Task: estimate the r2SCAN meta-GGA result for the (10-1) facet of N6Y5Zr (space group C2/m, monoclinic) (terminated by N over Y5ZrN4).
Answer: mean in-plane tensile surface stress 2.6 N/m

Q: What does r2SCAN+rVV10 give for the (010) facet of Au2Bi2Ca3 (space group Cmmm, orthorhombic) (terminated by a half-occupied layer of Ca over Bi)?
A: The mean in-plane tensile surface stress is -0.2 N/m.

Task: estimate the r2SCAN meta-GGA result for the (100) facet of MgNb2S4 (space group Pnnm, orthorhombic) (terminated by a half-occupied layer of MgNb2 over 2 S, 2 S, MgNb2 and 2 S).
Answer: mean in-plane tensile surface stress 0.1 N/m

Task: estimate the r2SCAN+rVV10 result for the (10-10) surface of BaCuBi (space group P63/mmc) (ending in Cu (out of CuBi) over Bi (out of CuBi) and 2 Ba).
Answer: mean in-plane tensile surface stress -0.2 N/m

Task: estimate the r2SCAN+U result for the (0001) facet of As2Ni2O8Sr (space group R-3, rhombohedral) (terminated by a half-occupied layer of Sr over O).
Answer: mean in-plane tensile surface stress -0.2 N/m

Task: estimate the r2SCAN meta-GGA result for the (0001) surface of Ba4Ta2O9 (space group P63/m) (ending in half a plane of Ba over 3 O).
Answer: mean in-plane tensile surface stress 0.3 N/m

Q: What does r2SCAN meta-GGA give for the (100) facet of Hf3NiSb7 (space group Pnma, orthorhombic) (terminated by Sb over Sb and Ni)?
A: The mean in-plane tensile surface stress is 2.5 N/m.

Task: estimate the r2SCAN meta-GGA result for the (10-1) facet of Ag2In5Mg4 (space group P2/m, monoclinic) (terminated by In over Mg).
Answer: mean in-plane tensile surface stress 0.7 N/m

Task: estimate the r2SCAN meta-GGA result for the (102) surface of TmBi2O4Br (space group P4/mmm) (ending in O over O and Bi) (remark: 4f levels left out).
Answer: mean in-plane tensile surface stress 1.0 N/m

Q: What does r2SCAN meta-GGA give for the (110) facet of BaBiIO2 (space group Cmcm, orthorhombic) (terminated by Ba over I)?
A: The mean in-plane tensile surface stress is 0.0 N/m.

Task: estimate the r2SCAN meta-GGA result for the (010) facet of Ag2O3Te (space group P21/c, monoclinic) (terminated by O over Ag).
Answer: mean in-plane tensile surface stress 0.4 N/m

Task: estimate the r2SCAN meta-GGA result for the (10-11) facet of CaCu5-type Cu5Y (terminated by a half-occupied layer of Cu over Cu and YCu2).
Answer: mean in-plane tensile surface stress 0.7 N/m

Task: estimate the r2SCAN meta-GGA result for the (11-1) surface of Gd4B3C4 (space group P2/m) (ending in GdBC over Gd2BC2).
Answer: mean in-plane tensile surface stress 1.4 N/m

Q: What does r2SCAN meta-GGA give for the (001) facet of CuGe4Hf2 (space group Cmcm, orthorhombic) (terminated by CuGe4Hf2 over CuGe4Hf2)?
A: The mean in-plane tensile surface stress is 1.6 N/m.

Q: What does r2SCAN meta-GGA give for the (110) surface of Zr3Se (space group P42/n) (ending in Zr over Zr and ZrSe)?
A: The mean in-plane tensile surface stress is 0.8 N/m.

Task: estimate the r2SCAN meta-GGA result for the (110) facet of InPd2Pr2 (space group P4/mbm, tetragonal) (terminated by a half-occupied layer of In over Pr).
Answer: mean in-plane tensile surface stress 0.8 N/m